Simulation summary

With r2SCAN, we obtain for ScMnGa (P6₃/mmc, hexagonal) a ρλ figure of merit along the worst transport axis of 30.8 ×10⁻¹⁶ Ω m².
With r2SCAN, we obtain for CaMgAg₄Ga₂ (R3̄m, rhombohedral) a ρλ figure of merit along the worst transport axis of 17.0 ×10⁻¹⁶ Ω m².
Calculations on ScMoAl (Imma, orthorhombic) with r2SCAN yield a ρλ figure of merit along the worst transport axis of 15.0 ×10⁻¹⁶ Ω m².
With r2SCAN, we obtain for La6RuPt3 (P21/c) a ρλ figure of merit along the worst transport axis of 51.0 ×10⁻¹⁶ Ω m².
With r2SCAN, we obtain for CuNi₂S₃ (Fdd2, orthorhombic) a ρλ figure of merit along the worst transport axis of 31.7 ×10⁻¹⁶ Ω m² and a charge-current spin polarization Pj of 46 %.
With r2SCAN, we obtain for LiMgPd₂In₂ (P3̄m1, trigonal) a ρλ figure of merit along the worst transport axis of 13.5 ×10⁻¹⁶ Ω m².
With r2SCAN, we obtain for Ta2NiGe (P21/m) a ρλ figure of merit along the worst transport axis of 17.6 ×10⁻¹⁶ Ω m².
With r2SCAN, we obtain for Sc₆Ru₅As (Immm, orthorhombic) a ρλ figure of merit along the worst transport axis of 35.4 ×10⁻¹⁶ Ω m².
Calculations on Zr₂CP (P6₃/mmc, hexagonal) with r2SCAN yield a ρλ figure of merit along the worst transport axis of 61.7 ×10⁻¹⁶ Ω m².
With r2SCAN, we obtain for Sc2ZrAg (P4/mmm) a ρλ figure of merit along the worst transport axis of 16.0 ×10⁻¹⁶ Ω m².
With r2SCAN, we obtain for V₃Mo₂Ru (Cmmm, orthorhombic) a ρλ figure of merit along the worst transport axis of 9.57 ×10⁻¹⁶ Ω m².
With r2SCAN, we obtain for Ca₅IrAu₂ (Pbam, orthorhombic) a ρλ figure of merit along the worst transport axis of 38.6 ×10⁻¹⁶ Ω m².
Calculations on La₃RuSn (P1̄, triclinic) with r2SCAN yield a ρλ figure of merit along the worst transport axis of 38.9 ×10⁻¹⁶ Ω m².
With r2SCAN, we obtain for Hf₂ZrAuN (P4/mmm, tetragonal) a ρλ figure of merit along the worst transport axis of 15.3 ×10⁻¹⁶ Ω m².
With r2SCAN, we obtain for ScNiPb (P6̄2m, hexagonal) a ρλ figure of merit along the worst transport axis of 147 ×10⁻¹⁶ Ω m².
Calculations on LaZn2GaGe (Imm2) with r2SCAN yield a ρλ figure of merit along the worst transport axis of 48.1 ×10⁻¹⁶ Ω m².